Simulation summary

Within HSE06, rubidium lithium thallium telluride (Rb2LiTlTe2) (No. 72) is found to have a computed energy band gap of 1.72 eV.
strontium nickel ruthenium phosphide (SrNiRuP2) (No. 119) was studied in HSE06, where its computed energy band gap equals 0.00 eV.
neodymium cobalt gallium sulfide (Nd3CoGaS7) (No. 173) was studied in r²SCAN (remark: 4f levels left out), where its computed energy band gap equals 0.80 eV.
Cu4Ge2Se3S3 (Pmm2) (2 + 2 superlattice) was studied in r²SCAN, where its computed energy band gap equals 0.00 eV.